Rb2KNaCu2As2 (Pm); PBEsol; mean distance from K to its 15 nearest neighbours 3.689 Å; mean distance from Na to its 15 nearest neighbours 3.647 Å